Calculated properties

crystal, symmetry, theory, result
TbMgSb, P4/nmm, r2SCAN+rVV10, conventional cell volume 154.7 Å³; number of atoms in the cell 6
Ca3OSb2, "Cmcm, #63", r2SCAN+rVV10, conventional cell volume 601.0 Å³; number of atoms in the cell 24
Mn-Fe-Co compound MnFe5Co2, "Cmm2, #35", PBEsol, conventional cell volume 172.9 Å³; number of atoms in the cell 16
La-Au-In-Al compound LaAu2InAl, "P4/nmm, #129", r2SCAN, conventional cell volume (Z = 2) 223.3 Å³
beta-NaFeO2-type MgN2Si, -, r2SCAN+rVV10, conventional cell volume 169.0 Å³; number of formula units Z 4
Ag2AlBS4, "C2, #5", MACE-MPA-0 (machine-learned potential), conventional cell volume 304.4 Å³; number of atoms in the cell 16
Sr-Zn-Ga compound Sr3Zn2Ga, "P-3m1, #164", r2SCAN, conventional cell volume (Z = 2) 350.4 Å³
Ta-Rh-Au compound Ta2RhAu3, "Pm, #6", HSE06, conventional cell volume (6 atoms) 99.43 Å³; volume per atom 16.57 Å³
BaAuSn, P-6m2, SG4, conventional cell volume (3 atoms) 87.12 Å³
barium gallium tin hydride BaGaSnH, "P3m1, #156", r2SCAN+rVV10, conventional cell volume (12 atoms) 288.1 Å³
scandium indium nitride ScInN2, "P4/mmm, #123", r2SCAN, conventional cell volume 48.19 Å³; number of atoms in the cell 4
CrRh2S4, Fd-3m, vdW-DF2, conventional cell volume (Z = 8) 1067 Å³
Ge3Si3N8, Pm, SevenNet-l3i5 (machine-learned potential), conventional cell volume 162.8 Å³; number of atoms in the cell 14
Au3Cu, Pmmn, EAM (force field), conventional cell volume 122.0 Å³; number of atoms in the cell 8; volume per atom 15.25 Å³
potassium rubidium tin chloride KRbSnCl6, "P3m1, #156", r2SCAN+rVV10, conventional cell volume (9 atoms) 246.0 Å³
Ta-Ti-Ni compound Ta2TiNi, "P4mm, #99", mBEEF, conventional cell volume 61.62 Å³; number of atoms in the cell 4
Ca2FO3Sc, "P4/nmm, #129", r2SCAN, conventional cell volume (14 atoms) 194.2 Å³; volume per atom 13.87 Å³
gallium aluminum oxide GaAlO3, "R-3, #148", HSE06, conventional cell volume (hexagonal axes) 271.2 Å³; number of atoms in the cell 30
strontium calcium oxide Sr3CaO4, "Pm-3m, #221", HSE06, conventional cell volume 130.9 Å³; number of atoms in the cell 8
BaSrF2, C2/m, HSE06, conventional cell volume (8 atoms) 229.0 Å³
Ag-In compound Ag3In, "I4/mmm, #139", r2SCAN, conventional cell volume 147.0 Å³; number of atoms in the cell 8
FeAu(CN)3, P21/m, r2SCAN, conventional cell volume 251.5 Å³; number of atoms in the cell 16
Ga5P4Sb, R3m, SevenNet-0 (machine-learned potential), "conventional cell volume (hexagonal axes, 30 atoms) 668.1 Å³"
CuC5N3H4S, "P21, #4", PET-MAD-S 1.6+D3(BJ) (machine-learned potential), conventional cell volume (Z = 2) 319.3 Å³